sulvanite copper niobium sulfide, point defect N<sub>S</sub>, Δμ at the growth limit of lowest defect ΔH<sub>f</sub> by r2SCAN with HSE06 band edges -> defect formation energy E^f for a mid-gap Fermi level 2.62 eV
monoclinic Ba<sub>2</sub>LaBiO<sub>6</sub> (space group C2/m), point defect K<sub>Ba</sub>, Δμ at the growth limit of lowest defect ΔH<sub>f</sub> by r2SCAN with HSE06 band edges (remark: further charges may be stable) -> defect formation energy E^f for a mid-gap Fermi level 0.50 eV
Zn2AlO2N (space group Cmc21), C on O's site, in equilibrium with the phases into which the crystal would decompose by r2SCAN with HSE06 band edges (remark: further charges may be stable) -> defect formation energy E^f for a mid-gap Fermi level 5.06 eV
Sr2Al6O11 (space group Pnnm), Cl on O's site, site 4g at 0.06 0.3 0, in the growth that favours it most by r2SCAN with HSE06 band edges (remark: further charges may be stable) -> defect formation energy E^f for a mid-gap Fermi level 1.60 eV